Computed values

[derived from HSE06, and from the study of self-trapping (r2SCAN, with the carrier's self-interaction removed), with any spin-orbit correction] Ga5Bi3O12 (Ia-3d): calculated self-trapped electron level above the VBM (any SOC correction included in the gap) = 2.14 eV